DFT results

Formula  Space group  Theory  ε∞ used in AMSET
Mg2ZnTe3  Cc  perturbation theory (r2SCAN)  5.8
CuGa3As2Se2  P-4m2  perturbation theory (r2SCAN)  11.1